tetragonal HfPt$_5$Si (P4/mmm, tetragonal) was studied in PBEsol, where its formation energy equals -1.0 eV per atom.

monoclinic LuOAt (P2$_1$/c, monoclinic) was studied in r2SCAN+D4, where its density equals 8.92 g/cm³.

orthorhombic CaZn (Cmcm, orthorhombic) was studied in r2SCAN, where its density equals 3.35 g/cm³, its energy above competing phases equals -4 meV/atom, its cohesive energy equals 2.03 eV/atom and its states at Fermi level equals 0.75 per eV per atom. In experiments on it, the density is 3.23 g/cm³ (CrB type, X-ray density, X-ray diffraction).

tetragonal HfTiOs$_2$ (P4/mmm, tetragonal) was studied in r2SCAN, where its volume equals 16 Å³ per atom.

tetragonal Sr$_3$ScSbSe$_3$ (P4/mmm, tetragonal) was studied in r2SCAN+rVV10, where its energy above competing phases equals 96 meV/atom.

K2NiF5 (Pbam) was studied in r2SCAN+U, where its density equals 3.29 g/cm³ and its energy above competing phases equals 34 meV/atom.

orthorhombic Y$_2$O$_2$S (Immm, orthorhombic) was studied in r2SCAN, where its density equals 4.15 g/cm³, its energy above competing phases equals 79 meV/atom and its cohesive energy equals 6.81 eV/atom. In the lab, Y2O2S (P-3m1) shows a density of 4.9 g/cm³ (Tb-activated phosphor).

cubic NaBaSb (F-43m, cubic) was studied in r2SCAN, where its density equals 3.77 g/cm³, its energy above competing phases equals 79 meV/atom and its cohesive energy equals 2.88 eV/atom.

LaCo4B4 (P42/n) was studied in r2SCAN, where its density equals 7.33 g/cm³, its energy above competing phases equals 24 meV/atom and its cohesive energy equals 5.65 eV/atom.

Within HSE06@PBE, cubic AlSb (uniaxially strained by +2.25% along [111], zero transverse strain) is found to have a calculated band gap of 1.7 eV. In experiments on unstrained AlSb (sphalerite, F-43m), the band gap is 1.6 eV (298 K).

cubic Mg$_4$NiAg$_3$Sb$_4$ (P-43m, cubic) was studied in LDA, where its formation energy equals -0.3 eV per atom.

Within r2SCAN+U, triclinic Co$_3$F$_{10}$ (P-1, triclinic) is found to have a largest atomic moment of 3.09 μB, a magnetisation of 0.07 T and a lead of parallel spins over the best other order of -68 meV per magnetic atom.